DFT results

CrB-type YGe | HSEsol | density of electronic states g(E) within roughly 0.2 eV on either side of the Fermi level: 0.385 states/eV per atom | mean Fermi velocity ⟨v$_F$⟩: 5.818 10⁵ m/s
AgMnO$_2$ (C2/m, No. 12), biaxially strained by +2% in the (100) plane | optB86b-vdW+SOC (remark: not the ground state) | density of electronic states g(E) within roughly 0.2 eV on either side of the Fermi level: 0.147 states/eV per atom | largest local magnetic moment (spin contribution): 3.622 μ_B | largest absolute orbital contribution to an atom's magnetic moment: 0.006 μ_B
Zr$_6$CSb (R$\bar{3}$, No. 148) | HISS | density of electronic states g(E) within roughly 0.2 eV on either side of the Fermi level: 0.294 states/eV per atom | shear modulus (VRH average): 66.79 GPa | VRH Young's modulus: 169.6 GPa | elastic modulus C$_{11}$: 214.4 GPa | elastic modulus C$_{12}$: 72.57 GPa | elastic modulus C$_{13}$: 77.60 GPa
BaAgSn$_3$ (I4mm, No. 107) | PBEsol+U | density of electronic states g(E) within roughly 0.2 eV on either side of the Fermi level: 0.265 states/eV per atom